At the r²SCANh level, Sc3MoN4 (No. 2) shows a volume of the conventional unit cell of 346.9 Å³, a number of formula units Z of 4 and a volume per atom of 10.84 Å³.

At the r2SCAN level, Tl4InP3S3 (Pmm2) shows a volume of the conventional unit cell of 309.7 Å³ and a number of formula units Z of 1.

According to PBE, La5Ge3As (P63/mcm) has a volume of the conventional unit cell of 533.9 Å³, a number of atoms in the cell of 18 and a volume per atom of 29.66 Å³.

According to r2SCAN, PbYCuSe2S (No. 63) has a volume of the conventional unit cell (24 atoms) of 555.1 Å³.

According to r²SCAN+D3(BJ), ordered Cd0.5Mg0.5Cl2 (No. 12) has a volume of the conventional unit cell (12 atoms) of 282.1 Å³ and a volume per atom of 23.51 Å³.

At the r²SCAN+D3(BJ) level, ordered PtSe0.75S1.25 (No. 156) shows a volume of the conventional unit cell (12 atoms) of 233.6 Å³.

According to r²SCAN+rVV10, NaMgAs (No. 129) has a volume of the conventional unit cell of 135.7 Å³, a number of atoms in the cell of 6 and a volume per atom of 22.62 Å³.

According to MACE-MPA-0 (machine-learned potential), CaPdAlSi2 (No. 119) has a volume of the conventional unit cell (10 atoms) of 176.0 Å³.